At the DFT (r2SCAN) level, Sc$_{3}$HfSiO$_{16}$As$_{3}$ [P$\bar{4}$m2] shows a volume of the unit cell of 271.9 Å³, a number of atoms in the cell of 24 and a volume per atom of 11.33 Å³.

According to DFT (r2SCAN), Bi$_{3}$Zn$_{2}$Ca$_{2}$Sr$_{2}$As [Cm] has a conventional cell volume of 594.1 Å³ and a number of atoms in the cell of 20.

According to MACE-MPA-0 (machine-learned potential), Au [Fm-3m] has a cell volume V (4 atoms) of 72.33 Å³ and a volume per atom of 18.08 Å³.

At the r2SCAN+rVV10 level, In4SnS8 [R3m] shows a conventional cell volume (hexagonal axes) of 913.8 Å³ and a number of formula units Z of 3.

At the DFT (r2SCAN) level, Zr2NbCN [C2] shows a volume of the conventional unit cell of 282.6 Å³ and a number of formula units Z of 4.

At the DFT (r2SCAN) level, EuPtTiTe5 [P21/m] shows a unit cell volume of 476.5 Å³ and a number of formula units Z of 2.

At the DFT (r2SCAN) level, Ta$_{5}$CN$_{4}$ [R$\bar{3}$m] shows a unit cell volume (hexagonal axes, 30 atoms) of 324.8 Å³ and a volume per atom of 10.83 Å³.

At the DFT (r2SCAN) level, InRuMg$_{2}$ [P6$_{3}$/mmc] shows a cell volume of 154.4 Å³, a number of atoms in the cell of 8 and a volume per atom of 19.29 Å³.

According to optB88-vdW, NbHfSr$_{2}$Se$_{6}$ [P4/mmm] has a volume of the conventional unit cell of 275.3 Å³, a number of formula units Z of 1 and a volume per atom of 27.53 Å³.

At the DFT (r2SCAN) level, TeO$_{3}$ [P4$_{2}$/nmc] shows a unit cell volume (Z = 8) of 381.1 Å³ and a volume per atom of 11.91 Å³.

According to DFT (r2SCAN), NbTaNa$_{2}$O$_{6}$ [R3] has a unit cell volume (hexagonal axes, 30 atoms) of 356.4 Å³ and a volume per atom of 11.88 Å³.

According to DFT (LDA), HgRh2NiC [P4/mmm] has a cell volume V of 62.27 Å³, a number of formula units Z of 1 and a volume per atom of 12.45 Å³.

At the DFT (PBEsol) level, MoW$_{2}$VSi$_{8}$ [Cmmm] shows a unit cell volume of 315.0 Å³, a number of atoms in the cell of 24 and a volume per atom of 13.13 Å³.

At the DFT (LDA) level, fluorite-type Sn$_{2}$Pt shows a unit cell volume of 263.1 Å³ and a number of atoms in the cell of 12.

According to HSEsol, EuBi$_{11}$O$_{29}$S$_{6}$F [P1] has a unit cell volume of 672.0 Å³, a number of formula units Z of 1 and a volume per atom of 14.00 Å³.

At the MACE-MPA-0+D3(BJ) (machine-learned potential) level, Li$_{3}$PSeS$_{3}$ [Amm2] shows a unit cell volume of 615.9 Å³ and a number of formula units Z of 4.